Mg3CuGa12 [P4/mmm, tetragonal] / r2SCAN / Drude plasma frequency: 8.62 eV / rms Fermi velocity ⟨v_F²⟩^(1/2): 12.6 ×10⁵ m/s / bulk resistivity × electron mean free path: 8.75 ×10⁻¹⁶ Ω m² / ħω_p,min: 7.76 eV / maximum plasma energy ħω_p: 9.02 eV / product of resistivity and electron mean free path along the most favourable axis: 8.10 ×10⁻¹⁶ Ω m²
Ta4Cr3Mn [P4/mmm] / r2SCAN / Drude plasma frequency: 4.93 eV / rms Fermi velocity ⟨v_F²⟩^(1/2): 4.57 ×10⁵ m/s / bulk resistivity × electron mean free path: 10.0 ×10⁻¹⁶ Ω m² / ħω_p,min: 3.68 eV / maximum plasma energy ħω_p: 5.44 eV / product of resistivity and electron mean free path along the most favourable axis: 7.96 ×10⁻¹⁶ Ω m²
Sr2Cu2Si [C2/c, monoclinic] / r2SCAN / Drude plasma frequency: 1.88 eV / rms Fermi velocity ⟨v_F²⟩^(1/2): 3.79 ×10⁵ m/s / bulk resistivity × electron mean free path: 57.6 ×10⁻¹⁶ Ω m² / ħω_p,min: 1.38 eV / maximum plasma energy ħω_p: 2.47 eV / product of resistivity and electron mean free path along the most favourable axis: 36.4 ×10⁻¹⁶ Ω m²
Sc5InGa6 [Immm, orthorhombic] / r2SCAN / Drude plasma frequency: 2.94 eV / rms Fermi velocity ⟨v_F²⟩^(1/2): 3.89 ×10⁵ m/s / bulk resistivity × electron mean free path: 23.7 ×10⁻¹⁶ Ω m² / ħω_p,min: 2.34 eV / maximum plasma energy ħω_p: 3.37 eV / product of resistivity and electron mean free path along the most favourable axis: 16.9 ×10⁻¹⁶ Ω m²
CuSbTe3 [P2_1/m, monoclinic] / r²SCAN+rVV10 / Drude plasma frequency: 3.01 eV / rms Fermi velocity ⟨v_F²⟩^(1/2): 5.29 ×10⁵ m/s / bulk resistivity × electron mean free path: 30.3 ×10⁻¹⁶ Ω m² / ħω_p,min: 1.59 eV / maximum plasma energy ħω_p: 3.56 eV / product of resistivity and electron mean free path along the most favourable axis: 20.4 ×10⁻¹⁶ Ω m²
YAg2Au4Al [R-3m, rhombohedral] / r2SCAN / Drude plasma frequency: 5.92 eV / rms Fermi velocity ⟨v_F²⟩^(1/2): 9.44 ×10⁵ m/s / bulk resistivity × electron mean free path: 13.7 ×10⁻¹⁶ Ω m² / ħω_p,min: 5.24 eV / maximum plasma energy ħω_p: 6.23 eV / product of resistivity and electron mean free path along the most favourable axis: 12.7 ×10⁻¹⁶ Ω m²
CoNi4Rh4 [I4/mmm, tetragonal] / r2SCAN / Drude plasma frequency: 5.32 eV / rms Fermi velocity ⟨v_F²⟩^(1/2): 3.48 ×10⁵ m/s / bulk resistivity × electron mean free path: 7.63 ×10⁻¹⁶ Ω m² / ħω_p,min: 5.16 eV / maximum plasma energy ħω_p: 5.63 eV / product of resistivity and electron mean free path along the most favourable axis: 6.76 ×10⁻¹⁶ Ω m²
BaAu3Al4 [P4/mmm] / r2SCAN / Drude plasma frequency: 5.63 eV / rms Fermi velocity ⟨v_F²⟩^(1/2): 8.09 ×10⁵ m/s / bulk resistivity × electron mean free path: 13.3 ×10⁻¹⁶ Ω m² / ħω_p,min: 3.93 eV / maximum plasma energy ħω_p: 6.31 eV / product of resistivity and electron mean free path along the most favourable axis: 10.6 ×10⁻¹⁶ Ω m²